- monoclinic CoCrS2Br2 (P21/m): r²SCAN+rVV10 unit-cell volume (Z = 2) 250.4 Å³
- monoclinic Co-Ag-Cu compound Co2Ag2Cu (C2/m): EAM (force field) unit cell volume 139.2 Å³, number of atoms in the cell 10
- orthorhombic Ta-Mo-W-Ni compound Ta6MoW4Ni (Imm2): BEEF-vdW volume of the conventional unit cell 402.3 Å³, number of formula units Z 2
- trigonal Bi2SeS2 (P-3m1): r²SCAN+rVV10 volume of the conventional unit cell (Z = 1) 137.7 Å³
- tetragonal Cu2HgSiS4 (I-42m): PET-OMAD-S (machine-learned potential) volume of the unit cell (16 atoms) 299.9 Å³, volume per atom 18.74 Å³
- orthorhombic Na-Tl compound Na2Tl (Cmcm): r²SCAN volume of the conventional unit cell (Z = 4) 334.3 Å³
- cubic Pr-Fe compound PrFe2 (Fd-3m): GGA-PBEsol (remark: doubtful) unit-cell volume 347.1 Å³, number of atoms in the cell 24
- triclinic W2OF8 (P1): r²SCAN+U+rVV10 cell volume V (11 atoms) 145.3 Å³
- half-Heusler TiNiSi: GGA-PBEsol cell volume (12 atoms) 167.8 Å³, volume per atom 13.98 Å³
- VNi4Ga (P-1): r²SCAN unit cell volume (6 atoms) 67.49 Å³
- orthorhombic sodium yttrium chloride (Fddd): r²SCAN+rVV10 unit cell volume (80 atoms) 2014 Å³, volume per atom 25.17 Å³
- orthorhombic potassium gold tin telluride K2Au2SnTe4 (C222): PET-MAD-S 1.6 (machine-learned potential) unit-cell volume 595.7 Å³, number of atoms in the cell 18, volume per atom 33.10 Å³
- rhombohedral Cd2WGeO6 (R3): GGA-PBE unit cell volume (hexagonal axes, 30 atoms) 400.9 Å³
- monoclinic HgTe2O2F10 (C2/c): r²SCAN+rVV10 cell volume V 889.2 Å³, number of formula units Z 4, volume per atom 14.82 Å³
- orthorhombic Ca-Pt-Cu compound Ca2PtCu (Amm2): r²SCAN unit cell volume 184.8 Å³, number of formula units Z 2
- trigonal GaYBN3 (P3m1): SevenNet-l3i5 (machine-learned potential) volume of the conventional unit cell (12 atoms) 142.4 Å³, volume per atom 11.87 Å³
- orthorhombic Hg2(HF2)F·2H2O (Cmmm): r²SCAN+D4 unit cell volume (24 atoms) 348.7 Å³
- orthorhombic barium zirconium telluride BaZrTe3 (Pnma): r²SCAN+rVV10 unit cell volume (20 atoms) 670.4 Å³, volume per atom 33.52 Å³
- hexagonal Zn3SeTe2 (P63mc): GGA-PBEsol cell volume 313.1 Å³, number of formula units Z 2
- Pd (Fm-3m): MEAM (force field) volume of the unit cell (4 atoms) 58.82 Å³
- monoclinic Y4AsPSe2 (P2/m): r²SCAN volume of the unit cell 191.2 Å³, number of atoms in the cell 8
- CdInGaSe4 (P222): GGA-PBEsol cell volume 188.0 Å³, number of formula units Z 1
- rhombohedral scandium gallium nitride ScGaN2 (R-3m): SevenNet-l3i5 (machine-learned potential) unit cell volume (hexagonal axes) 128.5 Å³, number of formula units Z 3
- rhombohedral H3OCl (R3m): SevenNet-l3i5+D3(BJ) (machine-learned potential) volume of the unit cell (hexagonal axes, Z = 3) 173.1 Å³
- MgSnN2 (R3m): LDA cell volume (hexagonal axes, Z = 3) 164.4 Å³
- Li2AuAs (P63/mmc): LDA unit-cell volume (8 atoms) 129.1 Å³
- orthorhombic indium gallium nitride InGaN2 (Pmc21): HSE conventional cell volume 106.2 Å³, number of atoms in the cell 8, volume per atom 13.28 Å³
- Ti2V2NiZn (I-4m2): r²SCAN+rVV10 volume of the conventional unit cell 334.3 Å³, number of formula units Z 4
- W2Ge (I4/mcm): r²SCAN unit cell volume (12 atoms) 183.1 Å³
- monoclinic strontium magnesium sulfide SrMg4S5 (C2/m): GGA-PBEsol conventional cell volume (20 atoms) 384.2 Å³
- rhombohedral Ba-Ca compound Ba6Ca7 (R-3m): GGA-PBEsol volume of the unit cell (hexagonal axes) 1973 Å³, number of formula units Z 3
- trigonal Y2GeI2 (P3m1): r²SCAN+rVV10 unit cell volume 162.8 Å³, number of atoms in the cell 5